According to DFT (r2SCAN), hexagonal BiCY2 (space group P6_3/mmc, No. 194) has a unit-cell volume of 182.3 Å³ and a number of atoms in the cell of 8.